Simulation summary

PET-OMAD-S (machine-learned potential) run on Hf2Rh3 (space group I4/mmm) finished: volume of the conventional unit cell = 162.6 Å³, number of atoms in the cell = 10, volume per atom = 16.26 Å³